r2SCAN meta-GGA run on AgTe2O6 (P-31m, no. 162) finished: bare intraband plasma frequency ħω_p = 2.38 eV, smallest principal Drude plasma energy ħω_p = 1.02 eV, lowest bulk plasmon energy = 1.32 eV, interband absorption onset energy = 1.05 eV, above-plasmon transparency window width = 0.50 eV, percentage of solar radiation absorbed by an opaque slab = 79 %
r2SCAN+rVV10 run on Ag2MnGeTe4 (I-42m) finished: pressure derivative of the band gap = 29.7 meV/GPa, theoretical ∂Eg/∂(ln V) = -1.37 eV, theoretical direct band gap deformation potential ∂Eg,dir/∂ln V = -1.37 eV, logarithmic volume derivative of the magnetic moment = 0.13, bulk modulus under hydrostatic loading = 46.1 GPa
r2SCAN meta-GGA run on BaSr3Au (Pm-3m, no. 221) finished: EFG Vzz (Ba) = 0.00 ×10²¹ V/m², EFG Vzz (Sr) = -6.44 ×10²¹ V/m², asymmetry parameter of the electric field gradient at Sr = 0.00, abs(CQ) for Sr = 47.5 MHz, highest nuclear quadrupole resonance frequency of strontium = 7.92 MHz, EFG Vzz (Au) = 0.00 ×10²¹ V/m²
r2SCAN+rVV10 run on OsSbTe (P2_1/c, no. 14) finished: LTC in the direction of easiest heat flow at 300 K from the phonon Boltzmann equation at the r2SCAN level = 23.71 W/m·K